First-principles data

BeCu₂SiTe₄ (I-42m) was studied in r2SCAN, where its unit-cell volume (16 atoms) equals 402.0 Å³ and its volume per atom equals 25.13 Å³.
NaCuI₂ (R-3m) was studied in PBEsol, where its unit-cell volume (hexagonal axes) equals 323.6 Å³, its number of atoms in the cell equals 12 and its volume per atom equals 26.97 Å³.
Within r2SCAN, cadmium silicon diphosphide chalcopyrite is found to have a unit-cell volume of 339.9 Å³ and a number of atoms in the cell of 16.
Ga₂In₃N₅ (C2/m) was studied in PBEsol, where its unit-cell volume (20 atoms) equals 226.5 Å³ and its volume per atom equals 11.32 Å³.
Pd₃B (Pnma) was studied in r2SCAN, where its unit-cell volume equals 203.4 Å³ and its number of atoms in the cell equals 16.
SnGe (R3m) was studied in MACE-MPA-0 (machine-learned potential), where its unit-cell volume (hexagonal axes, 30 atoms) equals 883.5 Å³.
MgZnS₂ (P-4m2) was studied in r2SCAN+rVV10, where its unit-cell volume equals 83.60 Å³ and its number of formula units Z equals 1.
NaIn₂GaI₄ (P2/m) was studied in PET-OMat-S (machine-learned potential), where its unit-cell volume (8 atoms) equals 318.0 Å³.